compound	space group	case	method	remark	result
BaNpF₆	Fm-3m	-	r2SCAN	-	electron density of states mass 27 m_e; effective density of conduction states at 300 K 3.5e+21 per cm³; distance to the next conduction band of its spin 0.21 eV; distance to the conduction bottom of the other spin 0.23 eV; hole density of states mass 47 m_e; effective density of valence states at 300 K 8.1e+21 per cm³
La₃SbTe₂	Immm	-	r²SCAN+rVV10	-	field gradient Vzz (Sb) 2.67 ×10²¹ V/m²; field gradient's asymmetry (Sb) 0.55; quadrupole coupling size (Sb) 35.0 MHz; highest NQR line (Sb) 9.98 MHz; field gradient Vzz (Te) -1.42 ×10²¹ V/m²; field gradient's asymmetry (Te) 0.41
Sr₁₁CaSb₉	Iba2	-	r²SCAN+rVV10	-	mean Bader basin volume (Sr) 21.7 Å³; mean Bader basin volume (Ca) 16.3 Å³; mean Bader basin volume (Sb) 52.8 Å³
C₁₂H₁₂Cl₄Cu₂N₆(110) surface	C2/c	H-terminated, with H (out of CH₂), N, H, CH (out of CH₂), C and 2 C beneath, from the bulk band edges	HSE06	-	surface electron affinity 3.2 eV
Zr₄CN₃	Pm	-	r²SCAN+SOC	-	density of states within about 0.2 eV of the Fermi level 0.364 states/eV per atom
Ba₃Sr₃Bi₂N₂	P6₃/mmc	-	r²SCAN+rVV10	-	bulk modulus 39 GPa
Ti₃NbZn₂	P4/mmm	-	r2SCAN	-	volume 16 Å³ per atom
zinc oxide	-	Cu–S complex (Cu_Zn–S_O)	PBE0	Cu_Zn–S_O can rearrange into a lower defect	transition level above valence band (+2/+1) 0.77 eV; transition level above valence band (+1/0) 0.86 eV
Pt3PdSi2	C222	-	PET-MAD-S 1.6 (machine-learned potential)	doubtful	shear modulus (Hill average) 55.81 GPa; Young's modulus (Hill average) 152.6 GPa; Poisson's ratio (Hill average) 0.367; longitudinal speed of sound in a polycrystal 4.441 km/s; transverse speed of sound in a polycrystal 2.035 km/s; elastic Debye temperature 274.7 K
Y₆GaS₅	C2/m	-	r2SCAN	-	resistivity times mean free path along worst axis 19.6 ×10⁻¹⁶ Ω m²
HfZr2VSe8	P2/m	-	rev-vdW-DF2	-	mean distance from the V site to its 6 nearest neighbours 2.563 Å
BaPtCdGa₂	I-4m2	-	r²SCAN+rVV10	-	density of states within about 0.2 eV of the Fermi level 0.619 states/eV per atom